DFT results

formula & space group & system & functional & remark & charge-state +2 formation energy (E_F at the VB maximum) [eV] & charge-state +1 formation energy (E_F at the VB maximum) [eV] & charge-state 0 formation energy (E_F at the VB maximum) [eV] \\
\hline
CdMg2O3 & P-3m1 & magnesium self-interstitial (Mg_i), defect formation energy minimized over growth conditions & r²SCAN with HSE06 band edges & further charges may be stable & 1.42 & 4.22 & 7.43 \\